* orthorhombic AlGaSe₃ in Cmc2₁: MACE-MPA-0+D3(BJ) (machine-learned potential) formation energy -0.73 eV/atom
* triclinic Ba₄Si₂Te₅Se₃ in P1: r²SCAN powder d 5.50 pm/V, largest d with pump and harmonic polarised alike 9.70 pm/V, Miller ratio 0.045 pm/V
* orthorhombic RhV in Cmmm: DFT-LDA density of states within about 0.2 eV of the Fermi level 0.810 states/eV per atom, mean Fermi velocity 2.811 10⁵ m/s
* ν-DyBO3 in P-1, at 600 K: r²SCAN frequency below which heat is carried in 100 nm grains (50%) 66 cm-1, frequency below which heat is carried in 100 nm grains (90%) 273 cm-1
* monoclinic chromium(II) sulfide: HSEsol spin moment of Cr 3.36 μB; vs experiment: ordered moment 3.4 μB (monoclinic, for Cr, neutron diffraction)
* cubic AlNiGe in F4̄3m, Co dopant on a Ni site, 1/8 substitution: HSE density of states within about 0.4 eV of the Fermi level 0.290 states/eV per atom
* wurtzite boron arsenide, electrons: r2SCAN + SOC highest power factor over relaxation time (with a coefficient of at least 100 microvolt per K, 300 K) 20 ×10¹⁰ W/(m K² s)
* monoclinic In₂NiSr₆ in P2₁/c: r²SCAN magnetisation 0.009 T, spin polarisation at Fermi level 21 %
* triclinic In₃ZnAsSe₄ in P1, 39% unlike-species pairs, P1 ordering: PBEsol+D3(BJ) calculated band gap 0.74 eV
* monoclinic Pb₄Al₄Sc₃Y in Cm, constrained to the YSc₃Al₄Ge₄ lattice: r²SCAN lowest optical phonon at the zone centre (negative if imaginary) 67.58 cm⁻¹
* tetragonal SmOBr (samarium oxybromide) in P4/nmm, at 300 kelvin: r2SCAN+rVV10 median speed (heat carriers along the worst direction) 1.0 km/s, median lifetime (heat carriers along the worst direction) 7.0 ps
* monoclinic Pt₂IrRh₂Co₂ in C2/m: r²SCAN elastic constant (C44) 155 GPa, elastic constant (C55) 98.2 GPa, elastic constant (C66) 141 GPa, elastic constant (C15) -46.2 GPa, elastic constant (C25) -9.0 GPa, elastic constant (C35) 22.6 GPa